Calculated properties

With r2SCAN+U, we obtain for CrRa2F6 (Cmce, #64) a magnitude of ms(Cr) with SOC of 3.06 μ_B and a total ms (with SOC) of 4.00 μB per formula unit. With GGA-PBEsol, we obtain for AlCd2Ca3 (P4/mmm, #123) (at the lattice parameters of Ca3Mg2Al) a ρλ along the c-axis of 12.73 10⁻¹⁶ Ω m². With r²SCAN, we obtain for SrZrP2 (R3m) a Sr-4d N(EF) per eV per Sr atom of 0.085, a Zr-4d N(EF) per eV per Zr atom of 0.14 and a P-3p N(EF) per eV per P atom of 0.12. Calculations on the point defect Al_Be in BeH4P2O4 (P41212, #92) with r2SCAN+rVV10 with HSE06 band edges yield a ZPL energy for hole capture by the 0 charge state of 5.63 eV, a lattice reorganization energy λ (h⁺ capture, initial q = 0) of 2.23 eV, an avg. phonon energy (h⁺ capture at q = 0) of 113 meV, a ΔEb (classical, nonradiative hole capture, q = 0) of 1.30 eV, a luminescence band maximum for radiative capture of a hole by the defect with charge 0 of 3.41 eV and a PL FWHM (300 K, hole capture, initial charge 0) of 1.20 eV.